| Crystal | Space group | System | Method | Result |
|---|---|---|---|---|
| PbLa2Br2 | P-3m1 | - | r²SCAN+rVV10 | formation energy -1.61 eV/atom |
| silver copper tantalum telluride Ag2CuTaTe4 | P-42m | at T = 300 K | r²SCAN+rVV10 | frequency below which heat is carried in 100 nm grains (50%) 26 cm-1; frequency below which heat is carried in 100 nm grains (90%) 52 cm-1 |
| barium silver zirconium sulfide BaAg2ZrS4 | I222 | holes | r²SCAN + spin-orbit coupling | highest power factor over relaxation time (300 K) 2.7 ×10¹⁰ W/(m K² s); highest power factor over relaxation time (600 K) 7.4 ×10¹⁰ W/(m K² s); highest power factor over relaxation time (900 K) 13 ×10¹⁰ W/(m K² s) |
| SrCoPH | P4/nmm | - | r²SCAN | permittivity at 633 nm (ε1) 1.6; permittivity at 633 nm (ε2) 8.5 |
| SnAs2Se4 | R-3m | - | r²SCAN+rVV10 | energy above hull 80 meV/atom; cohesive energy 3.09 eV/atom; density 5.79 g/cm³; formation energy with spin-orbit coupling -0.171 eV/atom |
| manganese arsenide Mn7As3 | Cmcm | - | r²SCAN+rVV10 | volume 14.9 Å³/atom |
| La2Rh4Zn5In | Cmmm | - | PET-OMat-S (machine-learned potential) | shear modulus (Hill average) 36.38 GPa; Young's modulus (Hill average) 97.15 GPa; highest zone-centre vibration of the computed cell 247.2 cm⁻¹; Poisson's ratio (Hill average) 0.335; longitudinal speed of sound in a polycrystal 4.171 km/s; transverse speed of sound in a polycrystal 2.078 km/s |
| intermetallic Hf2RuAu | Fm-3m | at the lattice parameters of Hf2RuCu | SevenNet-l3i5 (machine-learned potential) | lowest optical phonon at the zone centre (negative if imaginary) 55.90 cm⁻¹ |
| Na2CeSbTe4 | P2/m | - | r²SCAN+rVV10 | electron effective mass 0.30 m_e |
| ordered In0.25Al0.75Te | P63mc | holes | HSE06 + spin-orbit coupling | Seebeck coefficient at 300 K (doping 1e+18 per cm³) 424 μV/K; Seebeck coefficient at 300 K (doping 1e+19 per cm³) 227 μV/K |
| HfCu4Al8 | I4/mmm | - | r²SCAN | unscreened plasma energy of free electrons 4.23 eV; least unscreened plasma energy over polarisations 4.12 eV; lowest plasmon 16.54 eV; plasmonic quality −ε1/ε2 at 633 nm 0.24; sunlight absorbed by an opaque piece 32 %; daylight through a 10 nm film 15 % |
| HfTi4C5 | I4/m | - | PBEsol | elastic constant C33 539.0 GPa; elastic constant C44 169.2 GPa; Poisson's ratio (Hill average) 0.213; longitudinal speed of sound in a polycrystal 8.586 km/s; transverse speed of sound in a polycrystal 5.186 km/s; elastic Debye temperature 782.0 K |